Crystal  Space group  Theory  Result
Ca7Rh2Au2  Imm2, no. 44  r2SCAN  conventional cell volume 583.4 Å³; number of atoms in the cell 22
chalcopyrite copper aluminum disulfide  -  B3LYP  cell volume (Z = 4) 310.9 Å³
ZnSb2  P4_32_12, no. 96  r2SCAN+rVV10  unit cell volume (12 atoms) 322.1 Å³
ordered AgCl0.5Br0.5  Amm2, no. 38  GFN1-xTB (tight binding)  unit-cell volume (8 atoms) 186.9 Å³
ordered Fe3Sn0.5Ge0.5  P4/mmm, no. 123  PBEsol  cell volume (8 atoms) 98.27 Å³
La3Cu  P4/mmm, no. 123  PET-OMat-S (machine-learned potential)  unit cell volume (Z = 1) 121.1 Å³; volume per atom 30.28 Å³
Cd2HgTe3  I-4m2  PET-OMat-S+D3(BJ) (machine-learned potential)  cell volume (12 atoms) 418.7 Å³
potassium strontium carbonate fluoride (KSr(CO3)F)  P-6m2, no. 187  r2SCAN  volume of the unit cell (7 atoms) 112.3 Å³
Y2OH4  R-3m, no. 166  HSE06  unit cell volume (hexagonal axes, 21 atoms) 202.5 Å³; volume per atom 9.642 Å³
Ga4NAs3  I-42m  SevenNet-0 (machine-learned potential)  cell volume 327.5 Å³; number of atoms in the cell 16
PdAu4Cu3Sn4  C2/m, no. 12  r2SCAN+D3(BJ)-ATM  unit cell volume 434.0 Å³; number of formula units Z 2
Bi6Sb4SeS  C2/m, no. 12  r2SCAN  unit cell volume 729.7 Å³; number of formula units Z 2